{"compound": "monoclinic K3AsF6", "space_group": "P2_1/c", "method": "r2SCAN shifted to the HSE06 gap", "energy at which direct absorption first reaches 1 per micrometre [eV]": 6.05, "calculated absorption edge offset above Eg [eV]": 0.00, "energy at which direct absorption first reaches 10 per micrometre [eV]": 6.12, "optical absorption coefficient for vertical transitions at a wavelength of 589 nm [per μm]": 0.00, "ideal solar cell efficiency for a 0.5 μm thick absorber with direct absorption only [%]": 0.0}
{"compound": "triclinic MgTi2O4", "space_group": "P1", "method": "r2SCAN+U shifted to the HSE06 gap", "index of refraction at 589 nm for light polarized 15° from the c-axis": 2.43, "n(589 nm, E nearly ⊥ ac)": 2.47, "index of refraction at 15° to the a-axis for a wavelength of 589 nm": 2.56}
{"compound": "rhombohedral Ti4NbMo3C4", "space_group": "R3m", "system": "neutral antisite niobium on the titanium sublattice (NbTi) (site 2 of 2), periodic cell with 24 atoms", "method": "r2SCAN+SOC", "density of states within about 0.4 eV of the Fermi energy [states/eV per atom]": 0.708}
{"compound": "monoclinic W2SnS3Se3", "space_group": "Cm", "system": "biaxially strained by +0.8% in the (001) plane", "method": "r2SCAN+D3(BJ)", "lowest Γ-point phonon frequency excluding acoustic modes (imaginary reported as negative) [cm^-1]": 49.44}
{"compound": "tetragonal Fe3Co5", "space_group": "I4mm", "method": "r2SCAN meta-GGA", "calculated energy band gap [eV]": 0.00}
{"compound": "tetragonal MnFeNi14", "space_group": "P4/mmm", "method": "r2SCAN meta-GGA", "net magnetic moment μ [μ_B/atom]": 1.04}
{"compound": "trigonal NaTlPuF6", "space_group": "P-31c", "method": "r2SCAN+U", "shortest Pu–F bond length [Å]": 2.17, "shortest Na–F bond length [Å]": 2.31, "shortest Tl–F bond length [Å]": 2.80}
{"compound": "trigonal Fe2Zn", "space_group": "P-3m1", "method": "r2SCAN meta-GGA", "bare Drude plasma energy [eV]": 6.56, "lowest of the three principal unscreened plasma energies [eV]": 6.47, "lowest plasmon excitation energy [eV]": 15.35, "−Re(ε)/Im(ε) at a wavelength of 633 nm": 0.09, "solar absorptance of an opaque sample [%]": 38, "VLT (10 nm film) [%]": 26}
{"compound": "monoclinic TbCl2F", "space_group": "C2/c", "system": "n-type carriers", "method": "r2SCAN + spin-orbit coupling", "peak thermoelectric power factor per relaxation time at 300 K [×10¹⁰ W/(m K² s)]": 15, "peak thermoelectric power factor per relaxation time at 600 K [×10¹⁰ W/(m K² s)]": 31, "peak thermoelectric power factor per relaxation time at 900 K [×10¹⁰ W/(m K² s)]": 43}
{"compound": "orthorhombic Ca3GaGe3", "space_group": "Imm2", "method": "r2SCAN meta-GGA", "modulus of elasticity in shear [GPa]": 37.0, "tensile modulus [GPa]": 90.1, "Poisson ratio": 0.22, "density [g/cm³]": 4.06, "bulk modulus of elasticity [GPa]": 52.4, "AU": 0.24}
{"compound": "monoclinic SrPb2Br6·5H2O", "space_group": "C2/c", "method": "r2SCAN meta-GGA", "effective mass of electrons at an angle of 3° to [10−1] [m₀]": 1.2, "electron m* (∥ b) [m₀]": 1.5, "electron effective mass along a direction 20° from the reciprocal axis c* [m₀]": 2.4}
{"compound": "monoclinic VNbW2C2", "space_group": "Pm", "method": "r2SCAN meta-GGA", "density of states within about 0.2 eV of the Fermi energy [states/eV per atom]": 0.428, "directionally averaged bare plasma frequency [eV]": 5.297, "ρ0λ averaged over transport directions [10⁻¹⁶ Ω m²]": 10.30}
{"compound": "cubic Os2FeSb", "space_group": "Fm-3m", "system": "elements: metals", "method": "r2SCAN meta-GGA", "minimum site-exchange energy of two unlike atoms [eV]": 0.28}
{"compound": "tetragonal Ba4ZrAs4", "space_group": "P4_2/nmc", "method": "r2SCAN+rVV10", "density of states effective mass for electrons [m₀]": 0.99, "electron effective density of states (Nc) at 300 K [cm⁻³]": 2.5e+19, "energy of the next conduction band above the lowest one [eV]": 0.06, "effective hole mass [m₀]": 0.83, "hole density-of-states effective mass [m₀]": 1.4, "effective valence band density of states (300 K) [cm⁻³]": 4.4e+19}
{"compound": "Mg2ZnBN3", "space_group": "P63/mmc", "system": "at 300 K", "method": "r2SCAN meta-GGA", "median phonon group velocity (heat-carrying modes, κ_max direction) [km s⁻¹]": 2.8, "median relaxation time of heat-carrying phonons along the highest-κ direction [ps]": 12}
{"compound": "monoclinic Co2Sn3", "space_group": "C2/c", "method": "r2SCAN meta-GGA", "incompressibility [GPa]": 91}